[r2SCAN] Ni3V2S6 (space group C2/m): magnetic moment = 2.00 μB per formula unit
[HSE06] gold manganese sulfide (AuMnS2) (space group P2/c) (remark: another spin order may be lower): magnetic moment = 2.0 μB per formula unit
[r2SCAN] Hf5Ge3Si (space group P63/mcm): magnetic moment = 0.00 μB per formula unit
[r2SCAN] actinium manganese osmium germanide (AcMnOsGe2) (space group I-4m2): magnetic moment = 2.78 μB per formula unit
[r2SCAN] strontium erbium oxide (SrEr2O4) (space group Pnma) (remark: 4f moments left out): magnetic moment = 0.00 μB per formula unit
[r2SCAN] Ta6CsSi6N15 (space group P-62m) (remark: the magnetic order is undecided): magnetic moment = 1.03 μB per formula unit
[r²SCAN+rVV10] Ca2SbSeI5 (space group C2/m): magnetic moment = 0.00 μB per formula unit
[r2SCAN] potassium zinc scandium oxide (KZn4ScO6) (space group R-3m): magnetic moment = 0.00 μB per formula unit
[HSE06] WLaBO6 (space group P21): magnetic moment = 0.00 μB per formula unit
[PBE] YSc2Ni intermetallic (space group Pnma): magnetic moment = 0.00 μB per formula unit
[rev-vdW-DF2] HfTe3 (space group P21/m): magnetic moment = 0.00 μB per formula unit
[r2SCAN] zirconium silicide (Zr2Si) (space group I4/mcm): magnetic moment = 0.00 μB per formula unit
[r2SCAN] MgH5B (space group P212121): magnetic moment = 0.00 μB per formula unit
[r2SCAN] KCoCrF6 (space group C2/c): magnetic moment = 0.00 μB per formula unit
[r2SCAN] B20 NiSi (space group P213): magnetic moment = 0.00 μB per formula unit
[r2SCAN] rhenium manganese boride (Re5MnB2) (space group Amm2): magnetic moment = 0.00 μB per formula unit